* tetragonal MnTe4 (P4/mcc, #124): HSE06 hybrid DFT (remark: not the ground state) net moment per formula unit 3.39 μB
* monoclinic SbB3O6 (C2, #5): r²SCAN+rVV10 net moment per formula unit 0.00 μB
* Li3Pd2H (P-3m1): r2SCAN meta-GGA net moment per formula unit 0.00 μB
* L12 Ni3Cu: GGA-PBEsol (remark: doubtful) net moment per formula unit 1.32 μB
* tetragonal Fe12Ca (I4/mmm, #139): r2SCAN meta-GGA net moment per formula unit 31.26 μB
* MnAsO2F2 (C2/c): PBE+U (remark: another spin order may be lower) net moment per formula unit 4.00 μB
* monoclinic Pb2Li4O3Cl2 (C2/m, #12): HSE06 hybrid DFT net moment per formula unit 0.00 μB
* olivine-type MnLiAsO4: r2SCAN meta-GGA net moment per formula unit 0.00 μB
* Fe2PdSb2Te4 (P21/c): r²SCAN+rVV10 net moment per formula unit 0.00 μB
* BaRhO3 (P63/mmc): GGA-PBE net moment per formula unit 0.00 μB
* Lu2SbS3Br3 (P21/m): r²SCAN+D4 net moment per formula unit 0.00 μB
* tetragonal Sc2Sr3O5Cl2 (I4/mmm, #139): r2SCAN meta-GGA net moment per formula unit 0.00 μB
* orthorhombic BiMg2O6P (Pnma, #62): r2SCAN meta-GGA net moment per formula unit 0.00 μB
* monoclinic Ga7Mn2Mg3 (C2/c, #15): r2SCAN meta-GGA net moment per formula unit 0.00 μB
* URh2Ge2 (P4/nmm): mBEEF (remark: not the ground state) net moment per formula unit 2.46 μB
* tetragonal Fe3WSr4O12 (P4/mmm, #123): GGA-PBE net moment per formula unit 10.99 μB
* orthorhombic MnGe2Se4 (Pnma, #62): r2SCAN meta-GGA net moment per formula unit 0.00 μB
* tetragonal Al2FeO4 (I4_1/amd, #141): r²SCAN+U net moment per formula unit 0.00 μB
* orthorhombic FeSc3C3 (Cmcm, #63): r2SCAN meta-GGA net moment per formula unit 0.00 μB
* tetragonal Al2AgCo (P4/mmm, #123): GGA-PBEsol net moment per formula unit 0.49 μB
* Mo2Zr Laves phase: PBE0 net moment per formula unit 0.14 μB
* monoclinic V4BaO9 (P2/c, #13): r²SCAN+U net moment per formula unit 0.00 μB
* Cu2CdSiSeS3 (Cm): r2SCAN meta-GGA net moment per formula unit 0.00 μB
* tetragonal CuHfSi2 (P4/nmm, #129): r²SCAN+rVV10 net moment per formula unit 0.00 μB
* monoclinic SnVS2Se2 (C2/m, #12): DFT-LDA net moment per formula unit 0.38 μB
* tetragonal SnFeCu2Se4 (I-42m, #121): GGA-PBEsol (remark: other calculations of this phase find no net moment) net moment per formula unit 3.63 μB
* triclinic TiGa4Sc2CdO12 (P-1, #2): r2SCAN meta-GGA net moment per formula unit 0.00 μB
* monoclinic ZnMg2P2 (P2/m, #10): LAK net moment per formula unit 0.00 μB
* NaLi5B2N4 (P-1): HSE06 hybrid DFT net moment per formula unit 0.00 μB
* triclinic SnTi8Si7 (P-1, #2): r2SCAN meta-GGA net moment per formula unit 0.00 μB
* GaHfNbO6 (Pc): HSE06 hybrid DFT net moment per formula unit 0.00 μB
* tetragonal Co2La (I4_1/amd, #141): r2SCAN meta-GGA net moment per formula unit 2.33 μB